Simulation summary

- triclinic C16H16N2S2 (P-1): r2SCAN with spin–orbit coupling hole-band spin splitting 0.00 meV, valence-band spin-splitting coefficient α 0.00 eV Å, conduction-electron spin splitting 0.00 meV, spin-splitting strength α in the conduction band 0.00 eV Å
- tetragonal Zr4MoIn3 intermetallic (P4/mmm): r²SCAN real part of the dielectric constant at a wavelength of 633 nm 5.8, Im(ε) at 633 nm 24
- tetragonal hafnium tantalum carbide Hf2Ta2C3 (I4/mmm): SevenNet-0 (machine-learned potential) formation energy -0.72 eV atom⁻¹
- monoclinic thallium tin zinc telluride Tl2SnZn2Te4 (C2/m): HSE calculated direct band gap 1.307 eV
- tetragonal NbMnPd6 intermetallic (P4/mmm): r²SCAN shear modulus μ 72 GPa, elastic modulus 190 GPa
- monoclinic SiTeS (P21/c): r²SCAN calculated band gap Eg 2.30 eV
- BaRhCuSb2 (P4/nmm): r²SCAN CIELAB lightness L* 65, colour parameter a* 10, b* value 6, C* 11
- tetragonal barium bismuth oxide Ba5Bi3O (I4/mcm): r2SCAN+rVV10 (remark: may be too low, without LO-TO splitting) phonon cutoff frequency 339 cm^-1
- tetragonal silver copper palladium bromide AgCuPdBr6 (P42nm): r2SCAN+rVV10 formation energy -0.36 eV atom⁻¹
- orthorhombic magnesium zinc chromium nitride MgZn2CrN4 (Pmn21): r²SCAN bulk modulus divided by modulus of rigidity 2.41, longitudinal sound velocity 7.18 km/s, transverse elastic wave velocity vt 3.71 km/s, Debye-averaged speed of sound 4.15 km/s, T_Debye 548 K, amorphous limit of the lattice thermal conductivity 1.6 W/mK
- tetragonal Ba3Cu2 intermetallic (P4/mbm): r²SCAN DOS at EF 0.57 per eV per atom
- Zr4C3O (R-3m): GGA-PBEsol cell volume per atom 12.6 A^3/atom
- tetragonal La2Zn4Ga3Al intermetallic (P-4m2): r²SCAN ωp 4.73 eV, rms band velocity at the Fermi level 7.67 ×10⁵ m/s, figure of merit ρ0λ 17.5 ×10⁻¹⁶ Ω m², lowest Drude plasma frequency 3.94 eV, maximum plasma energy ħω_p 5.07 eV, ρ0λ along the best axis 15.7 ×10⁻¹⁶ Ω m²
- CaIn2P2 (P63/mmc): Boltzmann equation in r2SCAN relative coherence contribution to the lattice thermal conductivity at room temperature (BTE, r2SCAN) 1.84 %, lattice thermal conductivity anisotropy ratio κ_max/κ_min at room temperature (BTE, r2SCAN) 1.16, lowest directional κL at room temperature (r2SCAN, phonon BTE) 5.43 W/mK, mean relative phonon linewidth at room temperature (BTE, r2SCAN) 1.52 %, orientation-averaged phonon thermal conductivity at room temperature from r²SCAN Boltzmann transport calculations 6.02 W/mK
- tetragonal scandium zirconium antimonide Sc2ZrSb3 (I4/mmm): r2SCAN+rVV10 Sc 3d electron count per atom (filled states) 1.9, Sc 3d-band center vs. EF (occupied states) -2.55 eV, Zr 4d electron count per atom (filled states) 3.0, Zr 4d-band center vs. EF (occupied states) -2.88 eV, Sb 5s electron count per atom (filled states) 1.6, Sb 5s-band center vs. EF (occupied states) -9.91 eV
- rhombohedral K2Zr(BO3)2 (R-3m), 600 K: r²SCAN frequency below which phonons contribute 50% of κL in 100 nm grains 84 cm^-1, frequency below which phonons contribute 90% of κL in 100 nm grains 273 cm^-1